YCoAl2 (Cmmm) by r2SCAN meta-GGA => unit cell volume 294.7 Å³, number of formula units Z 4
KTl2ZnCl5 (P21) by r2SCAN+rVV10 => conventional cell volume (Z = 2) 474.3 Å³
CaF2 (Fm-3m) by PBEsol+D3(BJ) => conventional cell volume (12 atoms) 156.9 Å³
MnFeAu4Zn2 (P4/mmm) by PET-OMat-S (machine-learned potential) => unit cell volume 127.8 Å³, number of formula units Z 1